Computed values

Calculations on Ag4Hg2Sn2SeS3Te4 in No. 8 with DFT-PBEsol yield a unit cell volume of 915.8 Å³, a number of formula units Z of 2 and a volume per atom of 28.62 Å³. Calculations on Nb3Mo in No. 123 with DFT-r2SCAN yield a unit cell volume of 69.16 Å³ and a number of atoms in the cell of 4. With r2SCAN+rVV10, we obtain for Cu9Mg2GaSn4Te16 in No. 111 a unit cell volume of 921.6 Å³ and a number of atoms in the cell of 32. Calculations on Mg2Hf2ZnCd3 in Fmmm with GAM yield a cell volume V of 669.1 Å³ and a number of formula units Z of 4. Calculations on scandium aluminate in No. 221 with MACE-MPA-0 (machine-learned potential) yield a conventional cell volume (5 atoms) of 47.93 Å³. With revPBE, we obtain for InTiO3 in Pm-3m a unit cell volume (5 atoms) of 61.16 Å³. With DFT-r2SCAN, we obtain for Sc3MgFeCo in R3m a cell volume (hexagonal axes) of 1354 Å³ and a number of atoms in the cell of 72. With optB88-vdW, we obtain for Ag2InSnSb2 in No. 8 a unit cell volume of 307.6 Å³ and a number of atoms in the cell of 12. With DFT-HSE06, we obtain for Ga3SbP2 in No. 9 a unit cell volume of 549.4 Å³, a number of formula units Z of 4 and a volume per atom of 22.89 Å³. Calculations on CsRb2TaSe4 in No. 121 with optB88-vdW yield a unit-cell volume (16 atoms) of 595.9 Å³. Calculations on H2GaBr5 in No. 1 with PET-OMat-S+D3(BJ) (machine-learned potential) yield a conventional cell volume of 220.2 Å³, a number of atoms in the cell of 8 and a volume per atom of 27.53 Å³. Calculations on VNiGa in No. 194 with DFT (LDA) yield a volume of the conventional unit cell (Z = 2) of 72.15 Å³. With DFT-r2SCAN, we obtain for AgSn2As3 in No. 9 a unit-cell volume (Z = 4) of 666.2 Å³. With PET-MAD-S 1.6+D3(BJ) (machine-learned potential), we obtain for Cs4MgCdGe2 in No. 12 a unit cell volume of 656.0 Å³ and a number of formula units Z of 2. With r2SCAN+SOC, we obtain for La3Au2Zn in No. 123 a unit cell volume of 159.4 Å³ and a number of formula units Z of 1. Calculations on Co10Te3 in No. 194 with DFT-r2SCAN yield a conventional cell volume of 406.1 Å³, a number of atoms in the cell of 26 and a volume per atom of 15.62 Å³.